Computed values

Crystal, Symmetry, Case, Method, Remark, Result
Cu2 Hg1 S1 Si1 Te3, Cm, -, HSE06 with spin-orbit coupling, -, calculated Eg 0.68 eV
epsilon-TiO, -, -, r2SCAN meta-GGA, -, superconducting Tc for a Coulomb pseudopotential of 0.10 0.00 K; superconducting Tc for a Coulomb pseudopotential of 0.16 0.00 K
Al1 Cu2 La2, Immm, -, r2SCAN meta-GGA, -, bare conduction-electron plasma energy Ep 3.78 eV; minimum Drude plasma frequency over polarization directions 3.22 eV; energy of the lowest plasmon mode 11.92 eV; −ε′/ε″ (633 nm) 0.41; solar absorptance of an opaque sample 36 %; visible light transmittance of a 10 nm film 25 %
PbSb2O6-type CaSb2O6, P-31m, "gap: G0W0, wavelength: 193, period: 100, width: 30, height: 150", "r2SCAN+rVV10 with the gap of G0W0@r2SCAN, with independent particles", -, "n (film, λ = 193 nm) 2.13; film extinction coefficient at 193 nm 0.11"
Pd4 Pt5 Sc5 Sn4 Zn1, R3m, -, r2SCAN meta-GGA, -, net magnetic moment μ 0.00 Bohr magnetons per atom
H1 K5 La4 O8, P-1, (1 0 0) slab, r2SCAN meta-GGA, -, surface energy 0.72 J/m^2
Ag4 Bi1 Sb1, F-43m, -, r2SCAN meta-GGA, -, intensity reflection coefficient at 450 nm 57 %; intensity reflection coefficient at 550 nm 67 %; intensity reflection coefficient at 633 nm 69 %; intensity reflection coefficient at 650 nm 69 %
Cd1 Mg4 O6 Zn1, C2, -1% uniaxial strain along [010], DFT (PBEsol), -, V/N 10.1 Å3/atom
AgZrGe2O7, C2, -, r2SCAN and HSE06, has imaginary modes, optical dielectric constant 4.30; refractive index 2.07; birefringence Δn 0.273; reflectance in the transparent region below the gap 0.122; electronic polarizability 18.3 Å³ per formula unit; highest polar longitudinal optical phonon frequency 941 cm-1
Nb2TiMo, F-43m, -, r2SCAN meta-GGA, -, B0 179 GPa
β-OsP4, P-1, -, DFT (PBEsol), -, median optical transition energy E_med 4.129 eV
Ni1 Sn3 Y3, C2/m, -, r2SCAN meta-GGA, -, V/N 24.5 Å3/atom